## orthorhombic Ca2AgZn5 (space group No. 63)
DFT (r2SCAN) results
unscreened Drude plasma energy: 4.55 eV
lowest of the three principal unscreened plasma energies: 3.74 eV
lowest-energy plasmon: 10.64 eV
−ε_1/ε_2 at 633 nm: 1.2
percentage of solar radiation absorbed by an opaque slab: 24 %
T_vis of a 10 nm film: 30 %

## Mn3Ir5 (space group Cmmm)
DFT (r2SCAN) results
volume dependence of the magnetic moment, ∂ln m/∂ln V: 1.19
K: 247 GPa

## triclinic Co13Ir2 (space group No. 2)
DFT (r2SCAN) results
unscreened plasma frequency: 5.43 eV
root-mean-square Fermi velocity: 4.30 ×10⁵ m/s
figure of merit ρ_0λ: 8.56 ×10⁻¹⁶ Ω m²
minimum unscreened plasma frequency: 5.08 eV
ħω_p (max): 5.66 eV
ρλ product along the best axis: 8.10 ×10⁻¹⁶ Ω m²

## B2 PdAl (space group Pm-3m)
DFT (LDA) results
average DOS within approximately ±0.2 eV of the Fermi level: 0.314 states/eV per atom
Fermi velocity averaged over the Fermi surface: 9.807 10⁵ m/s
shear modulus (VRH average): 56.82 GPa
Young's modulus (Voigt–Reuss–Hill average): 154.4 GPa
C11: 218.7 GPa
C12: 164.1 GPa